Calculated properties

## molybdenum dinitride [P-6m2]
r2SCAN results
static εr: 14.9

## K3AcNp2Se6 [C2/m]
r2SCAN+rVV10 results
ΔHf: -1.90 eV/atom

## silicon, H_i-Bi_Si
HSE06 results
pairing energy for Bi_Si[+] + H_i[-] -> (Bi_Si–H_i)[0] (positive if bound): 1.28 eV

## Cu3MgSi4O12 [P-1]
r2SCAN+U results
density ρ: 4.01 g/cc
signed distance to the hull of all other phases (positive above): 29 meV per atom

## Zn2WO4 [C2/c], Ir_W center
r2SCAN, against HSE06's band edges results
defect-related photoluminescence (PL) peak energy: 0.10 eV
classical carrier capture barrier ΔEb: 0.00 eV

## FeCoAl3 [I4mm]
r2SCAN results
remark: the magnetic order is undecided
maximum atomic magnetic moment μ_max: 0.67 μB
magnetization: 0.00 T
magnitude of the spin polarisation of the Fermi-level density of states: 0.00 %
E(lowest non-FM order) − E(FM): -3 meV per magnetic atom

## Ca2C2At [C2/c]
r2SCAN results
C 2p PDOS per atom integrated over occupied states: 3.5
C 2p-band center vs. EF (occupied states): -4.95 eV
At 6p PDOS per atom integrated over occupied states: 5.7
At 6p-band center vs. EF (occupied states): -4.73 eV

## CaLa2Se4 [P2/m], at 300 K
r2SCAN+rVV10 results
κL along a in a single 100 nm grain: 2.0 W/m·K
phonon thermal conductivity in the b direction inside one 100 nm grain: 2.9 W/m·K
single-grain lattice thermal conductivity κl (c axis, 100 nm grain): 1.6 W/m·K

## ordered Mg0.75Zn0.25O [Imm2], at 12 gigapascals
PBEsol results
atomic volume: 10.3 Å3/atom

## Sc2Ag2Ga3 [Cmcm]
r2SCAN results
ΔHf: -0.39 eV/atom

## VMo5N3 [P3m1]
LDA results
remark: doubtful: it includes the strain energy of another functional's geometry
ΔHf: -0.77 eV/atom

## Mg30MnCrO32 [P4/mmm]
r2SCAN+U results
absolute value of the nuclear quadrupole coupling constant of chromium: 36.4 MHz
position of the highest-frequency peak in the chromium NQR spectrum: 18.2 MHz

## Sc5ZrRu4 [P4/mmm]
r2SCAN results
volume-specific absorption cross-section σ_abs/V of a small sphere in H₂O (400–700 nm): 15 μm²/μm³
volume-specific absorption cross-section σ_abs/V of a small sphere in H₂O (700–1350 nm): 8.2 μm²/μm³

## PbPd2O4 [I4_1/a]
r2SCAN results
shear modulus of elasticity: 52.5 GPa
Young's modulus E: 138 GPa
Poisson ratio: 0.32
density ρ: 9.40 g/cc
hydrostatic bulk modulus: 127 GPa
universal anisotropy factor AU: 0.85

## ZrAu2Ga [Fm-3m], (110) slab, 9.3 Å thick film
r2SCAN results
average nearest-neighbor distance: 2.799 Å
slab thickness d between the centres of the outermost atoms: 7.595 Å
minimum interatomic distance: 2.724 Å

## sodium triselenide [Pnma]
HSE06 results
computed min. direct gap: 1.62 eV
computed Eg (with SOC): 1.39 eV

## K3Sr2PtO6 [C2/m]
r2SCAN results
conduction-band effective mass: 23.00 m0

## CsAcMgS3 [P2_1/m]
r2SCAN+rVV10 results
ΔHf: -1.95 eV/atom

## AgAlSeS [Cc], (11-1) slab, terminated by S over Al, from the bulk band edges
r2SCAN results
E_vac − E_VBM: 6.23 eV

## SmZnSn [P6_3/mmc]
r2SCAN results
electronic density of states N(EF) with SO coupling: 0.17 per eV per atom

## Sc2ZrRu3 [P4/mmm]
r2SCAN results
Re εr at 633 nm wavelength: 6.6
ε″(633 nm): 18

## CaAu3Ga2 [P63/mmc]
r2SCAN results
ΔHf: -0.49 eV/atom

## YAuGa [C2/m]
r2SCAN results
atomic volume: 20.6 Å3/atom

## SrLa2Pd [Cmcm]
r2SCAN results
principal component of the electric field gradient at the strontium site: -3.63 ×10²¹ V/m²
asymmetry parameter of the electric field gradient at Sr: 0.88
absolute value of the nuclear quadrupole coupling constant of strontium: 26.8 MHz
position of the highest-frequency peak in the strontium NQR spectrum: 4.17 MHz
principal component of the electric field gradient at the lanthanum site: 6.30 ×10²¹ V/m²
asymmetry parameter of the electric field gradient at La: 0.68